- tetragonal Cu4Al intermetallic (space group I4/m): r2SCAN field gradient Vzz (Cu) -1.51 ×10²¹ V/m², field gradient's asymmetry (Cu) 0.96, quadrupole coupling size (Cu) 8.05 MHz, highest NQR line (Cu) 4.60 MHz, field gradient Vzz (Al) 0.27 ×10²¹ V/m², field gradient's asymmetry (Al) 0.00